Computed values

- tetragonal Nb2VRu3 (P4/mmm, No. 123): r2SCAN mean atoms-in-molecules (AIM) charge on Nb 1.06 e, mean atoms-in-molecules (AIM) charge on V 1.15 e, mean atoms-in-molecules (AIM) charge on Ru -1.09 e
- NpZr2F11 (Ibam): r2SCAN+U mean atoms-in-molecules (AIM) charge on Np 2.46 e, mean atoms-in-molecules (AIM) charge on Zr 2.92 e, mean atoms-in-molecules (AIM) charge on F -0.75 e
- monoclinic SbF4 (P21/c, No. 14): r2SCAN+rVV10 mean atoms-in-molecules (AIM) charge on Sb 2.87 e, mean atoms-in-molecules (AIM) charge on F -0.72 e
- trigonal CsInMo2O8 (P-3m1, No. 164): r2SCAN mean atoms-in-molecules (AIM) charge on Cs 0.91 e, mean atoms-in-molecules (AIM) charge on In 2.13 e, mean atoms-in-molecules (AIM) charge on Mo 2.74 e, mean atoms-in-molecules (AIM) charge on O -1.07 e